r2SCAN+U run on NaBaWMoO6 [F-43m, #216] finished: conventional cell volume = 519.6 Å³, number of atoms in the cell = 40
r²SCAN run on Pr3Rh4Sn13 [Pm-3n] finished: unit cell volume (Z = 2) = 933.6 Å³
GGA-PBEsol run on CdMgO2 [P6_3/mmc, #194] finished: unit-cell volume = 125.5 Å³, number of formula units Z = 2, volume per atom = 15.69 Å³
GGA-PBEsol run on TaNb [Cmmm, #65] finished: unit-cell volume = 70.44 Å³, number of formula units Z = 2, volume per atom = 17.61 Å³
PET-MAD-S 1.6 (machine-learned potential) run on Ca2Au2Zn [P4/mbm, #127] finished: unit-cell volume (Z = 2) = 233.9 Å³, volume per atom = 23.39 Å³
HSE run on monoclinic VBiO4 [C2/c] finished: unit cell volume = 303.7 Å³, number of atoms in the cell = 24, volume per atom = 12.66 Å³
WC run on Ag2ScBO4 [I-4, #82] finished: unit cell volume (16 atoms) = 192.0 Å³
HSE run on LiAuC2 [P-6m2] finished: cell volume = 66.61 Å³, number of atoms in the cell = 4, volume per atom = 16.65 Å³
GGA-PBEsol run on Sc3Ru2Cd [P4/mmm, #123] finished: volume of the conventional unit cell (Z = 1) = 106.1 Å³
r²SCAN run on Ag2CdSiSeS3 [Cm, #8] finished: volume of the unit cell (Z = 2) = 368.2 Å³
WC run on Pb5SnS6 [C2/m, #12] finished: cell volume V (24 atoms) = 620.7 Å³
MACE-MPA-0 (machine-learned potential) run on LaSeI [Pnma, #62] (remark: doubtful: the result may have an error that comes from the set-up or the analysis) finished: unit cell volume = 543.3 Å³, number of atoms in the cell = 12